Compound & Space group & Case & Method & Remark & Result \\
\hline
orthorhombic BaCdS$_{2}$ & Pnma, No. 62 & holes & r²SCAN + SOC & - & Seebeck coefficient at 600 K (doping 1e+18 per cm³) 689 μV/K; Seebeck coefficient at 600 K (doping 1e+19 per cm³) 491 μV/K; Seebeck coefficient at 600 K (doping 1e+20 per cm³) 295 μV/K; Seebeck coefficient at 600 K (doping 1e+21 per cm³) 108 μV/K \\
Fm-3m CaF2(110) on Immm Sr2PdO3(001) & - & - & r²SCAN+rVV10 & - & work of separation 1.40 J/m²; shortest distance across 2.31 Å; interface dipole 0.424 eV \\
Sc6Ag5Ga & Cmmm & - & r2SCAN & - & colour CIELAB (L*) 68; colour CIELAB (a*) 5; colour CIELAB (b*) -2; colour CIELAB (C*) 5 \\
LaAt2Br & Cmcm & - & r²SCAN+rVV10 & - & energy above hull 12 meV/atom; density 6.74 g/cm³; formation energy with spin-orbit coupling -1.653 eV/atom \\
monolayer ZrS$_{3}$/Mo(111) & - & - & r²SCAN+rVV10 & the sheet didn't stay whole & unrelaxed work of separation 5.25 J/m²; spacing 1.47 Å; work function of the contact 4.08 eV; change of vacuum level on adding the sheet 0.616 eV \\
cubic MgScCu$_{4}$ & F$\bar{4}$3m, No. 216 & - & WC & - & density of states within about 0.2 eV of the Fermi level 0.528 states/eV per atom \\
monoclinic RbIrO$_{4}$ & C2/c, No. 15 & - & r2SCAN & - & electron mass (at 12° from c) 6.8 m_e; electron mass (at 12° from the normal to the bc plane) 8.6 m_e \\
PdAl2 & Fm-3m & - & r2SCAN & - & superconducting gap 0.061 meV; London penetration depth 28 nm; coherence length 2800 nm; Sommerfeld coefficient with phonon enhancement 3.7 mJ/(K² mol of formula units); states of both spins at Fermi level 0.37 per eV per atom; plasma energy 8.5 eV \\
Na2Li2B2O5 & Cmcm & (001) surface, ending in half a plane of Na over Li & r2SCAN & - & outer atoms move out from slab middle (Na) -0.22 Å \\
delta-uranyl oxide & - & conduction-band electrons & r²SCAN + SOC & The undoped crystal's own electrons and holes change the coefficient by 10 μV/K or more up to 10¹⁹ per cm³ at 900 K, and the second set's often at heavier doping and lower temperature too. Those values, of which some even have their sign reversed, hang on the gap, and on giving electrons and holes the same relaxation time. r2SCAN usually makes a gap too narrow. HSE06 gives these bands a gap of 2.39 eV & Seebeck coefficient at 300 K (doping 1e+18 per cm³) -645 μV/K; Seebeck coefficient at 300 K (doping 1e+19 per cm³) -447 μV/K; Seebeck coefficient at 300 K (doping 1e+20 per cm³) -255 μV/K; Seebeck coefficient at 300 K (doping 1e+21 per cm³) -107 μV/K \\
orthorhombic Sr$_{2}$Pt$_{2}$GaAl & Ibam, No. 72 & (110) slab, 11.4 Å film & r2SCAN & - & density of states within about 0.2 eV of the Fermi level 0.599 states/eV per atom \\
monoclinic Y$_{2}$Fe$_{2}$Si$_{2}$C & C2/m, No. 12 & (100) slab, top layer half a plane of Y, then C and, on the other side, top layer half a plane of Y, then Si & r2SCAN & - & mean surface energy 2.04 J/m²; mean tensile surface stress averaged over directions 1.1 N/m \\
Sr2InGaS5 & Cmc21 & holes & HSE06 + SOC & - & highest power factor over relaxation time (300 K) 8.4 ×10¹⁰ W/(m K² s) \\
tetragonal Zn$_{2}$SeS & P$\bar{4}$m2, No. 115 & - & HSE06+D3 & - & calculated least direct gap 2.85 eV; calculated band gap with spin-orbit coupling 2.75 eV; density 4.86 g/cm³; energy above competing phases 10 meV/atom \\
orthorhombic Ti$_{2}$Te & Cmcm, No. 63 & - & r2SCAN & - & plasma frequency 3.19 eV; rms Fermi velocity 3.47 ×10⁵ m/s; resistivity times mean free path 18.3 ×10⁻¹⁶ Ω m²; lowest plasma frequency 2.85 eV; highest plasma frequency 3.39 eV; resistivity times mean free path along best axis 17.6 ×10⁻¹⁶ Ω m² \\
W(110) on BaF2(111) (fluorite structure) & - & - & r²SCAN+rVV10 & - & spacing 2.23 Å \\